First-principles data

Task: estimate the r2SCAN+rVV10 result for K2LaYS4 (space group P2/m).
Answer: ΔE<sub>hull</sub> 11 meV per atom, energy of cohesion 5.03 eV atom⁻¹ and density 3.33 g/cm^3

Task: estimate the r²SCAN result for barium iron nitride (BaFeN<sub>3</sub>) (space group No. 63).
Answer: ΔE<sub>hull</sub> 0.0 meV per atom, energy of cohesion 4.75 eV atom⁻¹ and density 5.15 g/cm^3

Q: What does r²SCAN give for alpha-potassium tetrafluoroargentate(II)?
A: The ΔE<sub>hull</sub> is 20 meV per atom, the energy of cohesion is 3.44 eV atom⁻¹ and the density is 3.54 g/cm^3.

Task: estimate the r²SCAN result for potassium praseodymium oxide (KPrO<sub>2</sub>) (space group No. 166) (remark: 4f levels left out).
Answer: ΔE<sub>hull</sub> 0.0 meV per atom and density 4.84 g/cm^3

Task: estimate the r2SCAN+rVV10 result for cesium copper plutonium telluride (CsCuPuTe<sub>3</sub>) (space group No. 63).
Answer: ΔE<sub>hull</sub> 0.0 meV per atom, energy of cohesion 3.72 eV atom⁻¹, density 6.58 g/cm^3 and ΔE<sub>f</sub> with SOC -1.033 eV atom⁻¹

Task: estimate the r²SCAN result for LiYSc4S8 (space group R3m).
Answer: ΔE<sub>hull</sub> 65 meV per atom, energy of cohesion 5.37 eV atom⁻¹ and density 2.81 g/cm^3

Experiment gives K2S5 (P212121) a density of 2.128 g/cm³.
Task: estimate the r2SCAN+rVV10 result for K2S5 (space group P212121).
Answer: ΔE<sub>hull</sub> 0.0 meV per atom, energy of cohesion 3.18 eV atom⁻¹ and density 2.23 g/cm^3

Q: What does r2SCAN+rVV10 give for C12H26S2 (space group P-1)?
A: The ΔE<sub>hull</sub> is 40 meV per atom, the energy of cohesion is 4.15 eV atom⁻¹ and the density is 1.23 g/cm^3.

Q: What does r2SCAN+rVV10 give for C<sub>20</sub>H<sub>26</sub>MnN<sub>4</sub>O<sub>12</sub>S<sub>2</sub> (space group No. 2)?
A: The ΔE<sub>hull</sub> is 169 meV per atom, the energy of cohesion is 4.78 eV atom⁻¹ and the density is 1.80 g/cm^3.

Q: What does r2SCAN+U give for promethium plutonium oxide (PmPuO<sub>4</sub>) (space group No. 166) (remark: 4f levels left out)?
A: The ΔE<sub>hull</sub> is 0.0 meV per atom, the density is 9.47 g/cm^3 and the non-4f contribution to the total magnetic moment is 3 μB per formula unit.

Task: estimate the r2SCAN+U result for lanthanum chromium tungsten oxide (LaCrWO<sub>6</sub>) (space group No. 163).
Answer: ΔE<sub>hull</sub> 23 meV per atom and density 6.55 g/cm^3

Q: What does r2SCAN+rVV10 give for C2H5N11O2 (space group P-1)?
A: The ΔE<sub>hull</sub> is 477 meV per atom, the energy of cohesion is 4.19 eV atom⁻¹ and the density is 1.79 g/cm^3.

Task: estimate the r²SCAN result for NaEuMo<sub>2</sub>O<sub>8</sub> (sodium europium double molybdate) (space group No. 82).
Answer: ΔE<sub>hull</sub> 0.0 meV per atom, energy of cohesion 5.58 eV atom⁻¹ and density 5.29 g/cm^3

Task: estimate the r²SCAN result for WPr<sub>3</sub>O<sub>6</sub>Cl<sub>3</sub> (space group No. 176) (remark: 4f levels left out).
Answer: ΔE<sub>hull</sub> 0.0 meV per atom, density 6.55 g/cm^3 and ΔE<sub>f</sub> with SOC -3.104 eV atom⁻¹

Q: What does r2SCAN+rVV10 give for C<sub>12</sub>H<sub>10</sub>N<sub>2</sub> (space group No. 7)?
A: The ΔE<sub>hull</sub> is 220 meV per atom, the energy of cohesion is 5.18 eV atom⁻¹ and the density is 1.33 g/cm^3.

Q: What does r2SCAN+U+rVV10 give for sodium vanadium chloride (Na<sub>5</sub>VCl<sub>8</sub>) (space group No. 65)?
A: The ΔE<sub>hull</sub> is 7 meV per atom and the density is 2.24 g/cm^3.

Task: estimate the r2SCAN+rVV10 result for K₃Ca₂US₆ (space group C2/m, #12).
Answer: ΔE<sub>hull</sub> 0.0 meV per atom, energy of cohesion 4.59 eV atom⁻¹, density 3.36 g/cm^3 and ΔE<sub>f</sub> with SOC -1.958 eV atom⁻¹

Task: estimate the r²SCAN result for barium lutetium gold oxide (Ba<sub>2</sub>LuAuO<sub>6</sub>) (space group No. 225).
Answer: ΔE<sub>hull</sub> 0.0 meV per atom, energy of cohesion 5.21 eV atom⁻¹, density 8.56 g/cm^3 and ΔE<sub>f</sub> with SOC -2.346 eV atom⁻¹

Task: estimate the r2SCAN+rVV10 result for CuLaBaSeS<sub>2</sub> (space group No. 63).
Answer: ΔE<sub>hull</sub> 27 meV per atom, energy of cohesion 5.18 eV atom⁻¹ and density 5.10 g/cm^3

Task: estimate the r²SCAN result for cesium calcium hydride (Cs<sub>2</sub>CaH<sub>4</sub>) (space group No. 139).
Answer: ΔE<sub>hull</sub> 0.0 meV per atom, energy of cohesion 2.28 eV atom⁻¹ and density 3.15 g/cm^3

Task: estimate the r²SCAN result for VSrSeO<sub>6</sub> (space group No. 163).
Answer: ΔE<sub>hull</sub> 147 meV per atom, energy of cohesion 4.91 eV atom⁻¹ and density 4.52 g/cm^3

Task: estimate the r2SCAN+rVV10 result for thallium cerium protactinium sulfide (Tl<sub>3</sub>Ce<sub>3</sub>PaS<sub>8</sub>) (space group No. 166).
Answer: ΔE<sub>hull</sub> 49 meV per atom, energy of cohesion 5.14 eV atom⁻¹, density 5.66 g/cm^3 and ΔE<sub>f</sub> with SOC -1.666 eV atom⁻¹

Task: estimate the r2SCAN+rVV10 result for SrCaAg2Bi2 (space group P3m1).
Answer: ΔE<sub>hull</sub> 3 meV per atom, energy of cohesion 3.28 eV atom⁻¹, density 7.67 g/cm^3 and ΔE<sub>f</sub> with SOC -0.656 eV atom⁻¹

Q: What does r2SCAN+rVV10 give for C<sub>2</sub>H<sub>8</sub>CoMoN<sub>2</sub>O<sub>4</sub> (space group No. 14)?
A: The ΔE<sub>hull</sub> is 78 meV per atom, the energy of cohesion is 4.46 eV atom⁻¹ and the density is 2.82 g/cm^3.